Calculated properties

1. MgAgZn in P-6m2: LAK unit cell volume 55.41 Å³, number of atoms in the cell 3
2. V3C2 in Cmcm: r2SCAN+rVV10 unit cell volume 192.9 Å³, number of atoms in the cell 20, volume per atom 9.646 Å³
3. Cs4CuBr3 in Cmmm: GGA-PBEsol unit cell volume (Z = 2) 747.5 Å³
4. K2PbF6 in P-3m1: vdW-DF-C09 unit cell volume 137.2 Å³, number of atoms in the cell 9
5. chalcopyrite ZnGeAs2 in I-42d: CHGNet 0.3.0 (machine-learned potential) unit cell volume (16 atoms) 380.4 Å³
6. CsKAsP2 in Fmmm: r2SCAN+rVV10 unit cell volume (Z = 8) 1320 Å³
7. Cs2AuH5 in I4mm: GGA-PBEsol unit cell volume 356.2 Å³, number of formula units Z 2
8. hexagonal Rb3Bi: r2SCAN+rVV10 unit cell volume 402.1 Å³, number of formula units Z 2
9. In4Ga2Al2SbAs7 in Amm2: PBE+D3(BJ) unit cell volume 854.3 Å³, number of formula units Z 2
10. AuZn2 in I4/mmm: PET-MAD-S 1.6 (machine-learned potential) unit cell volume 91.87 Å³, number of formula units Z 2
11. GaAl2P3 in P3m1: SevenNet-l3i5 (machine-learned potential) unit cell volume (Z = 1) 124.6 Å³
12. HfZr2TiSi8 in Amm2: GGA-PBEsol unit cell volume 376.1 Å³, number of atoms in the cell 24